Calculated properties

At the r²SCAN level, monoclinic Ti₄TaRu [C2/m] shows a d ln M/d ln V of 14.1 and an incompressibility K of 154 GPa.
At the r²SCAN level, orthorhombic Mn₂AuGe₂ [Pmma] shows a d ln M/d ln V of 0.93 and an incompressibility K of 85.3 GPa.
At the r²SCAN level, HfFeGa5 [P4/mmm] shows a d ln M/d ln V of 2.64 and an incompressibility K of 107 GPa.
At the r²SCAN level, orthorhombic ZnAlCrS₄ [Imma] shows a d ln M/d ln V of 0.34 and an incompressibility K of 95.1 GPa.